Calculated properties

DFT-r2SCAN gives Hf<sub>4</sub>Si<sub>2</sub>CP [P-3m1] a unit cell volume of 135.2 Å³, a number of formula units Z of 1 and a volume per atom of 16.90 Å³.
DFT-r2SCAN gives MoCr<sub>2</sub>Al<sub>8</sub> [C2/m] a unit cell volume of 323.2 Å³ and a number of formula units Z of 2.